First-principles data

| Formula | Space group | Theory | Result |
|---|---|---|---|
| Li8SF6 | R-3 | PET-MAD-S 1.6 (machine-learned potential) | unit-cell volume (hexagonal axes) 471.7 Å³; number of formula units Z 3 |
| N5Ti3Y | Pbam | r2SCAN meta-GGA | unit-cell volume 399.2 Å³; number of atoms in the cell 36 |
| MgAlBO4 | I-4 | r2SCAN meta-GGA | unit-cell volume 142.0 Å³; number of formula units Z 2; volume per atom 10.14 Å³ |
| CsI6K2Sb | R3 | r2SCAN+rVV10 | unit-cell volume (hexagonal axes, Z = 3) 1466 Å³ |
| Ag2Pt3 | P-3m1 | WC | unit-cell volume 78.55 Å³; number of atoms in the cell 5 |
| CaLaPd | Pnma | r2SCAN meta-GGA | unit-cell volume (Z = 4) 344.4 Å³ |
| Bi2CsK4Li | P3m1 | GGA-PBEsol | unit-cell volume 341.4 Å³; number of formula units Z 1 |
| GePt2SiY | P4/nmm | r2SCAN meta-GGA | unit-cell volume 177.8 Å³; number of atoms in the cell 10 |
| AsPt3 | I4/mmm | GGA-PBE | unit-cell volume (Z = 4) 260.3 Å³; volume per atom 16.27 Å³ |
| ordered K1.5Na0.5S | P21/m | HSEsol | unit-cell volume 323.4 Å³; number of atoms in the cell 12; volume per atom 26.95 Å³ |
| Lu3InS6 | R-3 | GGA-PBEsol | unit-cell volume (hexagonal axes) 1397 Å³; number of formula units Z 6 |
| Ba2InSbSe5 | Cmc21 | PBE0 | unit-cell volume (36 atoms) 1095 Å³; volume per atom 30.43 Å³ |
| CoNi3Ag4 | R3m | r2SCAN meta-GGA | unit-cell volume (hexagonal axes, Z = 3) 338.3 Å³ |
| S2Sn | P6222 | GGA-PBE | unit-cell volume (Z = 3) 334.4 Å³ |
| Cs2TaBr4I2 | I4/mmm | PET-MAD-S 1.6 (machine-learned potential) | unit-cell volume 683.5 Å³; number of formula units Z 2 |
| Cr5ZnAs3 | P-3c1 | GGA-PBE | unit-cell volume 246.4 Å³; number of atoms in the cell 18; volume per atom 13.69 Å³ |